SrSiN₂ in P2₁/c, lanthanum-for-strontium substitution (LaSr), in the growth that favours it most / r2SCAN with HSE06 band edges (remark: further charges may be stable) / defect formation energy ΔHD,q (q = +1, EF = EV): -2.06 eV / defect formation energy ΔHD,q (q = -1, EF = EV): 5.33 eV
DyFeB₄ in P2/m / r2SCAN / D_calc: 7.59 g/cm³ / formation energy with respect to competing phases: -30 meV atom⁻¹ / DOS at the Fermi level: 0.18 per eV per atom
Au4Al in Cmmm / r2SCAN / density of states at the Fermi energy: 0.27 per eV per atom
Ba6ZnRu2O12 in C2/m, at 600 K / r2SCAN / median mean free path (MFP) of heat-conducting phonons: 20 nm / median phonon group velocity (heat-carrying modes): 2.5 km/s / median lifetime of heat-carrying phonons: 6.0 ps
NbSeBr₃ in P2/c / HSE06 with spin–orbit coupling / S (undoped, τ ∝ 1/DOS, 900 K): -208 uV/K
Bi5O7(NO3) in P21/c, Mg on Bi's site, site 4e at 0.3 0.56 0.41 / HSE06 (remark: further charges may be stable) / E(1−/0) - E_VBM: 0.68 eV / E_CBM - E(1−/0): 3.24 eV
HoAu2 in I4/mmm, (101) surface, ending in Au over Ho / r2SCAN / direction-averaged surface stress (tensile positive): 0.3 N/m
ZnIn₂CrCl₆ in Cm / HSE06 / calculated smallest direct gap: 3.30 eV
V7Pd in I4/mmm / r2SCAN (remark: metallic, and in good metals electrons carry most of the heat) / bulk-to-shear modulus ratio: 3.07 / longitudinal wave speed cL: 6.36 km/s / transverse sound velocity: 3.03 km/s / mean acoustic wave velocity: 3.41 km/s / ΘD: 428 K / lower limit of lattice thermal conductivity: 1.2 W m⁻¹ K⁻¹
KAgCoCl5 in C2/c / r2SCAN+U+rVV10 / distance between the nearest cobalt and chlorine atoms: 2.26 angstrom / distance between the nearest silver and chlorine atoms: 2.39 angstrom / distance between the nearest potassium and chlorine atoms: 3.12 angstrom
Cs₂MgSnCl₆ in Fm3̄m, temperature: 600, bands: hse06, carriers: holes, doping: 19 / AMSET without the carriers' screening of phonons (r2SCAN's bands fitted to HSE06's, with spin-orbit coupling) / μp at 600 K from AMSET: 1 cm² V⁻¹ s⁻¹ / second-best-axis μp at 600 K computed with AMSET: 1 cm² V⁻¹ s⁻¹ / Fröhlich scattering fraction for holes in the impurity-free crystal at 600 K: 89 % / intrinsic hole–polar-phonon scattering rate at 600 K: 1546.5 per ps / hole mobility at p = 10¹⁹ cm⁻³ and 600 K (AMSET): 1 cm² V⁻¹ s⁻¹ / AMSET electrical conductivity at 600 K for a hole concentration of 10¹⁹ cm⁻³: 1 S/cm
AgRhF₄ in C2/c / r2SCAN / r2SCAN band gap without spin-orbit coupling: 1.61 eV